We ran r²SCAN on Mo2IrB2 (Immm) and found that its principal EFG component V$_{zz}$ at the Mo site is -1.60 ×10²¹ V/m², its Mo quadrupolar coupling magnitude is 0.854 MHz, its highest ν$_{NQR}$(Mo) is 0.256 MHz and its principal EFG component V$_{zz}$ at the B site is -0.43 ×10²¹ V/m².
When the (110) facet of ZrGe$_{2}$O$_{6}$ (C2/c) (GeO$_{2}$ termination above O, from the bulk band edges) is calculated with HSE06, the surface ionization energy is 9.17 eV.
When Co$_{6}$OF$_{11}$ (P1) is calculated with HSE06, the calculated band-gap energy is 2.75 eV.
We ran r²SCAN on the (110) facet of Co$_{2}$TaAl (Fm$\bar{3}$m) (Co$_{2}$TaAl termination above Co$_{2}$TaAl) and found that its mean tensile surface stress (τ$_{11}$ + τ$_{22}$)/2 is 3.6 N/m.